Calculated properties

NbS2 (R3m), layer: kind 2 of 3; r²SCAN+rVV10; area-normalized exfoliation energy 23.9 meV/Å²; exfoliation energy 78 meV per atom; interlayer binding energy for an energetically more favourable stacking 24.6 meV/Å²; monolayer density of states at the Fermi level 0.64 per eV per atom; single-layer work function Φ 5.45 eV
TlPaOBr4 (C2/m); r²SCAN+rVV10; area-normalized exfoliation energy 13.3 meV/Å²; exfoliation energy 63 meV per atom; ionization potential (IP) of the isolated layer 7.47 eV
IrBi2 (C2/m); r²SCAN+rVV10; area-normalized exfoliation energy 40.1 meV/Å²; exfoliation energy 164 meV per atom; monolayer density of states at the Fermi level 0.49 per eV per atom; single-layer work function Φ 3.90 eV; vertical distance between the top and bottom atoms of a layer 3.93 Å
Hf2Te11 (C2/m); r²SCAN+D4; area-normalized exfoliation energy 12.4 meV/Å²
3R-tantalum(IV) selenide; r²SCAN+rVV10; area-normalized exfoliation energy 22.35 meV/Å²
germanium(II) selenide (Cmcm); r²SCAN+D4; area-normalized exfoliation energy 24.8 meV/Å²; ionisation energy of a free-standing layer 4.446 eV; net sheet magnetisation of a free-standing layer 0 μB per nm²; calculated monolayer E_g,dir − E_g 0.00 eV; calculated ΔE_g (free-standing 1L − bulk) 0.40 eV
bismuth trioxide (Pbcn); r²SCAN+rVV10; area-normalized exfoliation energy 23.0 meV/Å²; exfoliation energy 78 meV per atom; interlayer binding energy for an energetically more favourable stacking 27.7 meV/Å²
PaHICl (R3m); r²SCAN+rVV10; area-normalized exfoliation energy 15.2 meV/Å²; exfoliation energy 50 meV per atom; ΔV_vac across the monolayer 0.24 eV; single-layer total magnetization 2 μB per formula unit
AgW6Te6 (C2/m); r²SCAN+rVV10; area-normalized exfoliation energy 21.8 meV/Å²; exfoliation energy 70 meV per atom; monolayer density of states at the Fermi level 0.27 per eV per atom; single-layer work function Φ 4.91 eV; vertical distance between the top and bottom atoms of a layer 6.49 Å
Hf2NbSe6 (C2/m); r²SCAN+rVV10; area-normalized exfoliation energy 18.7 meV/Å²; exfoliation energy 73 meV per atom; interlayer binding energy for an energetically more favourable stacking 21.1 meV/Å²; monolayer density of states at the Fermi level 0.36 per eV per atom; single-layer work function Φ 5.22 eV
Ba6RhN (C2/m); r²SCAN+rVV10; area-normalized exfoliation energy 38.2 meV/Å²; exfoliation energy 247 meV per atom; monolayer density of states at the Fermi level 1.25 per eV per atom; single-layer work function Φ 2.52 eV; vertical distance between the top and bottom atoms of a layer 3.87 Å
CrO(PO4) (P4/n); r²SCAN+U+rVV10; area-normalized exfoliation energy 24.7 meV/Å²
Ti2Se3S (Pm); r²SCAN+rVV10; area-normalized exfoliation energy 21.2 meV/Å²; exfoliation energy 75 meV per atom; monolayer density of states at the Fermi level 0.14 per eV per atom; monolayer band overlap 0.22 eV; ΔV_vac across the monolayer 0.01 eV
MgAs2Te4 (R-3m); r²SCAN+rVV10; area-normalized exfoliation energy 20.3 meV/Å²; exfoliation energy 42 meV per atom; ionization potential (IP) of the isolated layer 5.08 eV
Nb3Se4S2 (C2/m); r²SCAN+rVV10; area-normalized exfoliation energy 24.94 meV/Å²
Bi4As2Se3 (P-3m1); optB86b-vdW; area-normalized exfoliation energy 23.4 meV/Å²; ionisation energy of a free-standing layer 5.70 eV; net sheet magnetisation of a free-standing layer 0 μB per nm²; calculated monolayer E_g,dir − E_g 0.31 eV; calculated ΔE_g (free-standing 1L − bulk) 0.361 eV
Tl2Co3F8 (C2/m); r²SCAN+U+rVV10; area-normalized exfoliation energy 20.7 meV/Å²; exfoliation energy 54 meV per atom; interlayer binding energy without relaxation of the isolated layer 25.0 meV/Å²
BaCaPdZn (R3m); r²SCAN+rVV10; area-normalized exfoliation energy 42.4 meV/Å²; exfoliation energy 178 meV per atom; interlayer binding energy for an energetically more favourable stacking 43.2 meV/Å²; monolayer density of states at the Fermi level 0.76 per eV per atom; ΔV_vac across the monolayer 0.13 eV
TbB (Cmcm); r²SCAN+D4; area-normalized exfoliation energy 104.1 meV/Å²; exfoliation energy E_exf (dispersion term omitted) 93.64 meV/Å²
C10H8Cl2N2OPb (C2); r²SCAN+rVV10; area-normalized exfoliation energy 19.4 meV/Å²; exfoliation energy 41 meV per atom; ionization potential (IP) of the isolated layer 5.39 eV
C7H4CoO2S (C2/c); r²SCAN+rVV10; area-normalized exfoliation energy 9.8 meV/Å²; exfoliation energy 8 meV per atom; ionization potential (IP) of the isolated layer 4.00 eV; electron affinity of the monolayer 2.67 eV
gallium oxide chloride (Pmmn); r²SCAN+rVV10; area-normalized exfoliation energy 14.8 meV/Å²; exfoliation energy 30 meV per atom; ionization potential (IP) of the isolated layer 8.31 eV; electron affinity of the monolayer 3.52 eV
TaSe (R-3m); r²SCAN+rVV10; area-normalized exfoliation energy 24.2 meV/Å²; exfoliation energy 58 meV per atom; monolayer density of states at the Fermi level 0.35 per eV per atom; single-layer work function Φ 4.94 eV; vertical distance between the top and bottom atoms of a layer 5.61 Å
PaH2Cl2 (R-3m); r²SCAN+rVV10; area-normalized exfoliation energy 14.8 meV/Å²; exfoliation energy 35 meV per atom; interlayer binding energy for an energetically more favourable stacking 15.1 meV/Å²; monolayer density of states at the Fermi level 0.10 per eV per atom; monolayer band overlap 0.19 eV